First-principles data

anatase titanium(IV) oxide (#141), -1% biaxial strain in the (001) plane
functional: PBEsol
electron band mass: 0.57 m₀
measured: unstrained TiO2 (anatase, I41/amd): electron mass 1 m_e (approximate)

zinc blende aluminum monophosphide (#216), -0.5% biaxial strain in the (001) plane
functional: revPBE+D3
electron band mass: 0.33 m₀

GeSi9 (#119)
functional: PBE
electron band mass: 0.26 m₀

delafossite CuGaO2 (R-3m), +1.2% uniaxial strain along [0001]
functional: PBEsol
electron band mass: 0.46 m₀

zinc blende SiGe (#216), -1% biaxial strain in the (001) plane
functional: WC
electron band mass: 0.26 m₀

Ca6AsP2I3 (C2/m)
functional: TASK
remark: doubtful
electron band mass: 0.46 m₀

WSe4 (#8)
functional: r2SCAN+D4
electron band mass: 0.60 m₀

carbon (#227)
functional: revPBE
electron band mass: 0.40 m₀
measured: electron mass 0.386 m_e (diamond, single crystal, conductivity, time-resolved cyclotron resonance)

In2GaAlO6 (#146)
functional: WC
electron band mass: 0.20 m₀

Li2InGaTe4 (#82)
functional: PBEsol+D3(BJ)
electron band mass: 0.21 m₀

Ba2AsCl (#166), on the lattice of Ba2PCl
functional: r²SCAN
electron band mass: 0.45 m₀

Hf2SnS6 (#12)
functional: PW91
remark: doubtful
electron band mass: 0.61 m₀